DFT results

HSE06+D3(BJ) predicts that a neutral Al vacancy (site 3 of 3) in Al3B5N5P3 in Cm (32-atom cell) (remark: doubtful) has a total spin moment m$_s$ of the cell of 0.500 Bohr magnetons and a highest spin magnetic moment among all atomic sites of 0.203 Bohr magnetons.
PBEsol+D3(BJ) gives a neutral Br interstitial in SrClBr in P4/nmm (24-atom cell) a total spin moment m$_s$ of the cell of 0.994 Bohr magnetons and a highest spin magnetic moment among all atomic sites of 0.280 Bohr magnetons.
optB86b-vdW gives an Au-on-Si substitution in Si$_2$N$_2$O in Cmc2$_1$ (sublattice concentration 1/16) a total spin moment m$_s$ of the cell of 1 Bohr magnetons and a highest spin magnetic moment among all atomic sites of 0.265 Bohr magnetons.
HSE predicts that a neutral Bi-on-I antisite defect in PrBi$_2$O$_4$I in P4/mmm (supercell of 32 atoms) has a total spin moment m$_s$ of the cell of 6.001 Bohr magnetons and a highest spin magnetic moment among all atomic sites of 1.661 Bohr magnetons.
r²SCAN gives an Al-on-Zn substitution (site 2 of 2) in CdZn$_3$O$_4$ in R$\bar{3}$m (16.7% Al doping) (remark: doubtful) a total spin moment m$_s$ of the cell of 0.120 Bohr magnetons and a highest spin magnetic moment among all atomic sites of 0.038 Bohr magnetons.
GGA-PBEsol gives neutral interstitial hydrogen in BaTiN2 in #129 (calculated in a cell of 32 atoms) (remark: doubtful) a total spin moment m$_s$ of the cell of 0.144 Bohr magnetons and a highest spin magnetic moment among all atomic sites of 0.015 Bohr magnetons.
TPSS predicts that an As-on-O substitution (site 4 of 5) in Bi$_2$Se$_3$O$_{10}$ in C2/c (sublattice concentration 1/20) has a total spin moment m$_s$ of the cell of 1 Bohr magnetons and a highest spin magnetic moment among all atomic sites of 0.385 Bohr magnetons.
LDA predicts that a Hg-on-Ga substitution (site 1 of 3) in monoclinic GaTe (16.7% Hg doping) (remark: doubtful) has a total spin moment m$_s$ of the cell of 0.134 Bohr magnetons and a highest spin magnetic moment among all atomic sites of 0.055 Bohr magnetons.
MS-B86bl predicts that a Lu-on-Sr substitution in SrWO$_4$ in C2/c (sublattice concentration 1/4) has a total spin moment m$_s$ of the cell of 1 Bohr magnetons and a highest spin magnetic moment among all atomic sites of 0.539 Bohr magnetons.
rVV10 predicts that a Nb-on-Hf substitution (next to 4 Se and 2 Te) in Hf$_3$ZrSe$_5$Te$_3$ in P1 (sublattice concentration 1/6) (remark: doubtful: the moment doesn't fit the electron count, so bands are partly filled on this k-mesh) has a total spin moment m$_s$ of the cell of 0.547 Bohr magnetons and a highest spin magnetic moment among all atomic sites of 0.364 Bohr magnetons.
r²SCAN predicts that a Mn-on-Sn substitution in LiNbO3-type ZnSnO$_3$ in R3c (sublattice concentration 1/8) has a total spin moment m$_s$ of the cell of 3 Bohr magnetons and a highest spin magnetic moment among all atomic sites of 2.707 Bohr magnetons.
rMGGAC gives a neutral N vacancy defect (next to 1 Al, 2 Ga and 1 Y) in YGaAl$_2$N$_4$ in Pm (supercell of 32 atoms) a total spin moment m$_s$ of the cell of 1 Bohr magnetons and a highest spin magnetic moment among all atomic sites of 0.151 Bohr magnetons.
r²SCAN+D3(BJ)-ATM gives Ga substituting for Cd in Mg3CdS4 in P-43m (1 in 8) (remark: doubtful) a total spin moment m$_s$ of the cell of 1 Bohr magnetons.
GGA-PBEsol gives Hg substituting for Zn in ZnBi2MnO6 in R3 (1 in 4) a total spin moment m$_s$ of the cell of 12 Bohr magnetons and a highest spin magnetic moment among all atomic sites of 2.465 Bohr magnetons.
GGA-PBEsol predicts that a neutral Mg-on-Si antisite in a sheet of MgSnSi2O6 (30-atom cell) has a total spin moment m$_s$ of the cell of 2 Bohr magnetons and a highest spin magnetic moment among all atomic sites of 0.127 Bohr magnetons.
r²SCAN predicts that Ir substituting for Sn in SnS2 in I41/amd (1 in 8) has a total spin moment m$_s$ of the cell of 1 Bohr magnetons and a highest spin magnetic moment among all atomic sites of 0.350 Bohr magnetons.
GGA-PBEsol gives a Bi-on-Sn substitution in Li$_2$SnI$_4$ in P$\bar{1}$ (sublattice concentration 1/5) a total spin moment m$_s$ of the cell of 1 Bohr magnetons and a highest spin magnetic moment among all atomic sites of 0.475 Bohr magnetons.
r²SCAN gives Si substituting for B (site 1 of 2) in InAl3B2As6 in P1 (1 in 4) (remark: doubtful) a total spin moment m$_s$ of the cell of 0.167 Bohr magnetons and a highest spin magnetic moment among all atomic sites of 0.034 Bohr magnetons.
r²SCAN predicts that an Al-on-Ti substitution in ilmenite NiTiO$_3$ in R$\bar{3}$ (sublattice concentration 1/8) (remark: not the ground state) has a total spin moment m$_s$ of the cell of 15 Bohr magnetons and a highest spin magnetic moment among all atomic sites of 1.634 Bohr magnetons.
r²SCAN gives a neutral Co-on-La antisite defect in Ba$_2$La$_2$CoTe$_2$O$_{12}$ in R$\bar{3}$ (supercell of 38 atoms) a total spin moment m$_s$ of the cell of 10 Bohr magnetons and a highest spin magnetic moment among all atomic sites of 2.849 Bohr magnetons.
r²SCAN gives Sc substituting for Sr in Sr2OsO6 in P-3 (1 in 6) a total spin moment m$_s$ of the cell of 1 Bohr magnetons and a highest spin magnetic moment among all atomic sites of 0.243 Bohr magnetons.
r²SCAN+rVV10 predicts that neutral interstitial At in La$_2$Cl$_5$At in Pm (supercell of 32 atoms) has a total spin moment m$_s$ of the cell of 1 Bohr magnetons and a highest spin magnetic moment among all atomic sites of 0.482 Bohr magnetons.
r²SCAN+rVV10 predicts that Hg substituting for Ag in AgNCO in P21/m (1 in 8) has a total spin moment m$_s$ of the cell of 1 Bohr magnetons and a highest spin magnetic moment among all atomic sites of 0.278 Bohr magnetons.
DSH gives a W-on-As substitution (6-fold site) in monoclinic As$_2$Te$_3$ (sublattice concentration 1/12) (remark: doubtful: the run may have ended in a false, metastable or unconverged electronic or spin state) a total spin moment m$_s$ of the cell of 1 Bohr magnetons and a highest spin magnetic moment among all atomic sites of 0.968 Bohr magnetons.
r²SCAN+rVV10 predicts that a Cr-on-Ta substitution in Zn$_3$Ta$_2$O$_8$ in C2/c (sublattice concentration 1/4) has a total spin moment m$_s$ of the cell of 1 Bohr magnetons and a highest spin magnetic moment among all atomic sites of 0.963 Bohr magnetons.
GGA-PBEsol gives a Sc-on-Ca substitution in scheelite-type CaMoO$_4$ (sublattice concentration 1/8) a total spin moment m$_s$ of the cell of 0.996 Bohr magnetons and a highest spin magnetic moment among all atomic sites of 0.180 Bohr magnetons.
r²SCAN+rVV10 predicts that In$_7$NiSe$_8$ in P3m1 (near configuration) has a total spin moment m$_s$ of the cell of 4 Bohr magnetons and a highest spin magnetic moment among all atomic sites of 1.408 Bohr magnetons.